First-principles data

With r2SCAN meta-GGA, we obtain for Cu2NiSiS4 (Fmm2) an average Cu Bader charge of 0.56 e, an average Ni Bader charge of 0.78 e, an average Si Bader charge of 2.61 e and an average S Bader charge of -1.13 e.

With r2SCAN meta-GGA, we obtain for La₂CoCu (Amm2) an average La Bader charge of 1.09 e, an average Co Bader charge of -1.12 e and an average Cu Bader charge of -1.05 e.

Calculations on YGaBr (P3̄m1) with r2SCAN+rVV10 yield an average Y Bader charge of 1.76 e, an average Ga Bader charge of -0.99 e and an average Br Bader charge of -0.77 e.

With r2SCAN meta-GGA, we obtain for Na₂ScPaS₄ (P2/m) an average Na Bader charge of 0.86 e, an average Sc Bader charge of 1.79 e, an average Pa Bader charge of 2.04 e and an average S Bader charge of -1.39 e.

Calculations on KAuTe₂ (P4/mbm) with r2SCAN+rVV10 yield an average K Bader charge of 0.80 e, an average Au Bader charge of -0.28 e and an average Te Bader charge of -0.26 e.

With r2SCAN+rVV10, we obtain for Na₂TlYBr₆ (R3) an average Na Bader charge of 0.88 e, an average Tl Bader charge of 0.71 e, an average Y Bader charge of 2.10 e and an average Br Bader charge of -0.76 e.

Calculations on Ta₆NiAu (Pm3̄) with r2SCAN meta-GGA yield an average Ta Bader charge of 0.48 e, an average Ni Bader charge of -1.02 e and an average Au Bader charge of -1.88 e.

Calculations on HfZrCSb (P6̄m2) with r2SCAN meta-GGA yield an average Hf Bader charge of 1.72 e, an average Zr Bader charge of 1.63 e, an average C Bader charge of -2.24 e and an average Sb Bader charge of -1.10 e.

Calculations on Ce2O2IBr (P4mm) with r2SCAN+U yield an average Ce Bader charge of 2.07 e, an average O Bader charge of -1.34 e, an average I Bader charge of -0.70 e and an average Br Bader charge of -0.76 e.

With r2SCAN+U, we obtain for Ni₅(SeO₃)₄Br₂ (P1̄) an average Ni Bader charge of 1.35 e, an average Se Bader charge of 2.08 e, an average Br Bader charge of -0.62 e and an average O Bader charge of -1.16 e.

With r2SCAN+rVV10, we obtain for Cs₂Y₂Bi₂S (I4/mmm) an average Cs Bader charge of 0.70 e, an average Y Bader charge of 1.74 e, an average Bi Bader charge of -1.67 e and an average S Bader charge of -1.53 e.

Calculations on LuAgO₂ (P6₃/mmc) with r2SCAN meta-GGA yield an average Ag Bader charge of 0.49 e, an average Lu Bader charge of 2.19 e and an average O Bader charge of -1.34 e.

Calculations on Yb₅Sn₃ (I4/mcm) with r2SCAN meta-GGA yield an average Yb Bader charge of 1.18 e and an average Sn Bader charge of -1.96 e.

Calculations on C₁₆H₁₄N₆O (P1̄) with r2SCAN+rVV10 yield an average C Bader charge of 0.25 e, an average H Bader charge of 0.14 e, an average O Bader charge of -1.22 e and an average N Bader charge of -0.80 e.

Calculations on V12CuGe3 (Pmmm) with r2SCAN meta-GGA yield an average V Bader charge of 0.46 e, an average Cu Bader charge of -1.28 e and an average Ge Bader charge of -1.41 e.

With r2SCAN meta-GGA, we obtain for CeSbN (P4/nmm) an average Ce Bader charge of 1.93 e, an average Sb Bader charge of -0.44 e and an average N Bader charge of -1.49 e.

Calculations on Ti₂MoRh₉ (P4/mmm) with r2SCAN meta-GGA yield an average Ti Bader charge of 1.56 e, an average Mo Bader charge of 1.06 e and an average Rh Bader charge of -0.46 e.

With r2SCAN meta-GGA, we obtain for NaLiSeO₄ (I4̄) an average Na Bader charge of 0.90 e, an average Li Bader charge of 0.91 e, an average Se Bader charge of 2.96 e and an average O Bader charge of -1.19 e.

With r2SCAN+rVV10, we obtain for CaAu₂GeSe₄ (I222) an average Ca Bader charge of 1.54 e, an average Au Bader charge of -0.04 e, an average Ge Bader charge of 0.97 e and an average Se Bader charge of -0.61 e.

With r2SCAN+rVV10, we obtain for C₁₂H₁₅ClFN (P2₁) an average N Bader charge of -1.10 e, an average Cl Bader charge of -0.75 e and an average F Bader charge of -0.69 e.

With r2SCAN meta-GGA, we obtain for Cu₃Si (Pm3̄m) an average Cu Bader charge of -0.01 e and an average Si Bader charge of 0.02 e.

With r2SCAN+rVV10, we obtain for C₂H₉ClFeN₃O₃S (P1̄) an average Fe Bader charge of 0.99 e, an average C Bader charge of 0.11 e, an average O Bader charge of -0.72 e, an average N Bader charge of -0.36 e, an average H Bader charge of 0.33 e and an average S Bader charge of -0.26 e.

Calculations on AgAu2Sn6 (C2/m) with r2SCAN meta-GGA yield an average Ag Bader charge of 0.07 e, an average Au Bader charge of -0.80 e and an average Sn Bader charge of 0.25 e.

Calculations on Y₂ScSnC (P4/mmm) with r2SCAN meta-GGA yield an average Y Bader charge of 1.59 e, an average Sc Bader charge of 1.50 e, an average Sn Bader charge of -2.27 e and an average C Bader charge of -2.40 e.